First-principles data

Q: What does PET-MAD-S 1.6 (machine-learned potential) give for Ta2WCB2 in #38 (remark: doubtful: it relaxed to a cell whose proportions differ from the given one's by over 8%)?
A: The min. optical phonon freq. at Γ (imag. as negative) is 98.00 1/cm.

Task: estimate the r2SCAN+rVV10 result for Na3Sr2YbBiAs2 in #38.
Answer: Yb 5d orbital occupancy per atom 1.5, Yb 4f orbital occupancy per atom 13.9, Bi 6s orbital occupancy per atom 1.7, occupied Bi 6s band center relative to the Fermi level -11.28 eV and Bi 6p orbital occupancy per atom 4.6

Q: What does r2SCAN+rVV10 and r2SCAN give for W3Te2Se4 in P-6m2?
A: The Frohlich coupling strength for holes is 0.046, the polaronic binding energy of a hole is 1.2 meV and the effective mass of the hole polaron is 0.78 m0.

Q: What does DFT-r2SCAN give for In3GaP3Sb in #160 (under uniaxial strain of +1.5% in the [1-100] direction)?
A: The min. optical phonon freq. at Γ (imag. as negative) is 39.87 1/cm.

Task: estimate the DFT-HSE06 result for a HfZr2NbN4(110) slab in #123 (9.0 Å thick).
Answer: electron work function 2.2 eV

Task: estimate the DFT-r2SCAN result for K2Si4O9 in #82.
Answer: computed bandgap energy 5.0 eV

Task: estimate the r2SCAN+SOC result for Fe5Pd6Cu in #71.
Answer: spin magnetization 1.29 T

Q: What does r2SCAN+rVV10 give for K2Bi2SnS6 in C2/m?
A: The energy separation between the two highest valence bands is 0.57 eV.

Q: What does PET-OMAD-S (machine-learned potential) give for PdPtZn10 in #12?
A: The shear modulus (VRH average) is 41.57 GPa, the VRH Young's modulus is 111.7 GPa, the highest zone-center phonon frequency of the computed cell is 221.3 1/cm, the mixing enthalpy with respect to Cmmm PdZn5 and Cmmm PtZn5 is -1.329 meV atom⁻¹, the Poisson's ratio (Hill) is 0.343 and the longitudinal wave speed c_L in a polycrystal is 4.257 km s⁻¹.

Task: estimate the r2SCAN+U result for SrCu3Zr4O12 in #204.
Answer: highest nuclear quadrupole resonance frequency of oxygen 0.808 MHz

Q: What does r2SCAN+rVV10 give for C12H10MnN2O6 in C2/c?
A: The avg. spin mag. moment per Mn (own + induced) is 5 μ_B.

Q: What does DFT-r2SCAN give for La3ONSe2 in #12 (remark: without LO-TO splitting)?
A: The top zone-centre optical mode is 526 1/cm.

Task: estimate the r2SCAN+rVV10 result for La6Ga2ON in #225.
Answer: ε_2^inter(0.5 eV) 12, ε_2^inter(0.75 eV) 26, ε_2^inter(1 eV) 28, ε_2^inter(1.25 eV) 26, ε_2^inter(1.5 eV) 37 and ε_2^inter(2 eV) 18

Q: What does DFT-r2SCAN give for Sc3B3N in #164?
A: The ρ_calc is 3.74 g cm⁻³, the E_coh is 6.26 eV/atom and the DOS(E_F) is 0.25 per eV per atom.

Q: What does DFT-r2SCAN give for ordered HgSe0.25S0.75 in #152?
A: The ε_elec from r2SCAN is 7.13.

Q: What does DFT (LDA) give for Ta2VSi2 in P4/mbm?
A: The atomic volume is 14 Å3/atom.

Q: What does r2SCAN with HSE06 band edges give for the Pt2Si/6H-SiC(0001) interface (remark: this method failed its lab check)?
A: The n-type Schottky barrier is 1.52 eV and the p-type Schottky barrier is 1.39 eV.
Measurements on Pt2Si on SiC (α) find a Schottky barrier for electrons of 1.26 eV (n-type, polycrystalline silicide contact).

Q: What does TPSS give for RuCo2Ga in #225?
A: The ΔE_f is -0.1 eV/atom.

Q: What does DFT-r2SCAN give for Ba8Ag2In in #12 (remark: elastically unstable)?
A: The C44 is 6.4 GPa, the C55 is 9.5 GPa, the C66 is -6.4 GPa, the C15 is 0.3 GPa, the C25 is 0.3 GPa and the C35 is 1.0 GPa.

Task: estimate the r2SCAN+rVV10 result for a film of R-3m CaCN2(01-12) on R3m GeTe(11-20).
Answer: W_sep 0.38 J m-2, shortest film–substrate distance 2.14 angstrom and interface dipole potential -0.85 eV

Q: What does DFT-r2SCAN give for IrPdSb in #11?
A: The V_zz at the Pd nucleus is -5.23 ×10²¹ V/m², the asymmetry parameter η of the Pd EFG tensor is 0.12, the magnitude of C_Q(Pd) is 83.5 MHz, the highest nuclear quadrupole resonance frequency of palladium is 25.0 MHz, the V_zz at the Sb nucleus is -14.9 ×10²¹ V/m² and the asymmetry parameter η of the Sb EFG tensor is 0.13.

Task: estimate the DFT-r2SCAN result for LaAgO2 in #194.
Answer: O 2p orbital occupancy per atom 4.8 and occupied O 2p band centre relative to the VBM -1.81 eV

Q: What does r2SCAN+rVV10 give for K2SmP2S7 in #5?
A: The K 3p orbital occupancy per atom is 6.0, the occupied K 3p band centre relative to the VBM is -13.06 eV, the Sm 5d orbital occupancy per atom is 1.8, the P 3p orbital occupancy per atom is 2.9, the S 3p orbital occupancy per atom is 4.7 and the occupied S 3p band centre relative to the VBM is -2.19 eV.

Q: What does DFT-r2SCAN give for SrIrGe in #194?
A: The 400–700 nm absorption cross section per volume of a sphere in water in the small-particle limit is 17 μm²/μm³ and the 700–1350 nm absorption cross section per volume of a sphere in water in the small-particle limit is 6.7 μm²/μm³.